{"compound": "Ba₂ZnNiO₅", "space_group": "Pmc2₁", "system": "neutral point defect V_O, O-rich", "method": "r2SCAN+U", "formation enthalpy [eV]": 0.80}
{"compound": "MgAl2Ge2", "space_group": "P-3m1", "method": "r2SCAN+rVV10", "calculated band-gap energy [eV]": 0.00}
{"compound": "In₂B₂N₃As", "space_group": "Imm2", "method": "r2SCAN+rVV10", "mean atomic volume [Å³ per atom]": 13.2}
{"compound": "C₂₈H₂₈O₂P₂", "space_group": "P-1", "method": "r2SCAN+rVV10", "electron mass 2° off the [110] direction [m_e]": 1.9, "electron mass 34° off the [1−11] direction [m_e]": 11, "electron mass 12° off the [011] direction [m_e]": 15}